| crystal | symmetry | method | result |
|---|---|---|---|
| Sr2Sc2O5 | Pbcm | DFT-r2SCAN | unit cell volume (72 atoms) 1073 Å³; volume per atom 14.90 Å³ |
| MnFe2Rh | I4/mmm | MACE-MPA-0 (machine-learned potential) | unit cell volume (Z = 2) 100.5 Å³ |